DFT results

compound	space group	case	method	remark	result
La6Ir2AuTe3	C2/m, No. 12	-	r²SCAN+rVV10	-	electrons per atom (filled shells, Au 5d) 9.6; band centre from the Fermi level (filled shells, Au 5d) -5.21 eV; electrons per atom (filled shells, Te 5s) 1.6; band centre from the Fermi level (filled shells, Te 5s) -11.38 eV; electrons per atom (filled shells, Te 5p) 4.5; band centre from the Fermi level (filled shells, Te 5p) -3.03 eV
amorphous In2O3–ZnO–ZrO2 (25 mol% In2O3, 46.2 mol% ZnO, 28.7 mol% ZrO2)	-	-	r²SCAN+rVV10	a learned potential made the glass	density 6.022 g/cm³; Young's modulus 101.121 GPa; mean coordination of the cations 5.227; mean bond length 2.097 Å; formation energy -2.210 eV/atom
Fe3S8	R-3, No. 148	neutral point defect V_S (4-fold site), 33-atom cell	PBEsol	-	mean outward shift of the defect site's first shell of neighbours 0.028 Å; largest shift of a host atom 0.238 Å
Cr2ThO4	I41/a	-	r²SCAN+U	-	energy of formation -2.86 eV per atom
Ca4(CN2)N2	Pnma, No. 62	point defect Er_Ca, site 4c at 0.14 0.25 0.76, in the growth that favours it most	r²SCAN with HSE06 band edges	-	formation energy with Fermi level in mid gap 0.29 eV
lithium zinc germanate	Pmn21, No. 31	at 600 K	r²SCAN	-	median free path (heat carriers) 29 nm; median speed (heat carriers) 3.0 km/s; median lifetime (heat carriers) 9.1 ps
BiGaO3–LaGaO3 heterointerface, strained to LSAT (001)	-	-	a dielectric-dependent hybrid with spin–orbit coupling	this method failed a lab check: barrier for electrons	electron barrier from the first layer into the second 1.42 eV
HgCdGeS4	I-4	(101) surface	r²SCAN+rVV10	-	surface semilocal ionisation energy 6.68 eV; surface semilocal electron affinity 4.65 eV
KSb0.75Nb0.25O3–CaSnO3 heterointerface, strained to CaSnO3 (001)	-	-	a dielectric-dependent hybrid with spin–orbit coupling	-	hole barrier from the first layer into the second 0.337 eV; calculated first layer's gap 3.327 eV; calculated second layer's gap 4.986 eV
Ti3MnFe2N	Fd-3m, No. 227	-	PBEsol	-	density 6.62 g/cm³; energy above competing phases 12 meV/atom; states at Fermi level 0.69 per eV per atom
Ca4MgAl2Si3O14	P1	-	r²SCAN	signs depend on the cell's orientation	Pockels coefficient (r53) 0.81 pm/V; Pockels coefficient (r33) 0.75 pm/V; Pockels coefficient (r31) 0.57 pm/V; Pockels coefficient (r23) 0.45 pm/V; Pockels coefficient (r12) 0.42 pm/V; Pockels coefficient (r43) -0.38 pm/V
AgReF6	R-3, No. 148	-	r²SCAN	-	magnetisation 0.19 T
CaLaAsS	R3m, No. 160	-	r²SCAN and r²SCAN+rVV10	signs depend on the cell's orientation	Pockels coefficient (r33) -4.60 pm/V; Pockels coefficient (r13) -2.28 pm/V; Pockels coefficient (r22) -0.84 pm/V; Pockels coefficient (r51) -0.38 pm/V
Y3Ta2N5O2	I4/mmm, No. 139	at 10 GPa	rMS-RPBEl	-	mean electron mass 0.13 electron masses
MoCr2Si6	C222, No. 21	-	r²SCAN with spin–orbit coupling	The undoped crystal's own electrons and holes change the coefficient by 10 μV/K or more up to 10¹⁹ per cm³ at 600 K and up to 10²⁰ at 900 K, and the second set's often at heavier doping and lower temperature too. Those values hang on the gap, and on giving electrons and holes the same relaxation time. HSE06 gives these bands a gap of 1.10 eV	undoped Seebeck coefficient (300 K) -27 μV/K; undoped Seebeck coefficient (600 K) 36 μV/K; undoped Seebeck coefficient (900 K) 82 μV/K
BaSnV2O8	P-3	-	r²SCAN	-	mean electron mass 3.80 electron masses